Within r2SCAN, the Ru_Sn defect in stannite Cu2HgSnTe4 (1/4 substitution) is found to have a cell parameter a of 6.228 Å, a unit-cell parameter c of 12.17 Å, an average bond length at the dopant site (4 nearest neighbors) of 2.543 Å and a ΔV$_{atom}$/V$_{atom}$ of -2.560 %.

C$_2$CsI$_3$N$_2$ (Pmmn) was studied in r2SCAN, where its cell parameter a equals 6.950 Å, its length of lattice vector b equals 16.38 Å and its unit-cell parameter c equals 4.622 Å.

BiCa (P6$_3$/mmc) was studied in PBEsol, where its cell parameter a equals 4.868 Å, its unit-cell parameter c equals 6.571 Å, its density equals 6.133 g/cc, its average nearest-neighbour interatomic distance equals 3.256 Å and its average distance from Ca to its 6 nearest neighbors equals 3.256 Å.

Within PBEsol, a (001)-cut slab of Ag$_3$Au$_4$In$_2$ (~8 Å thick, indexed on the ordered crystal's axes) is found to have a cell parameter a of 4.099 Å, a length of lattice vector b of 9.219 Å, an average nearest-neighbour interatomic distance of 2.789 Å and a distance between the outermost atomic planes of 7.116 Å.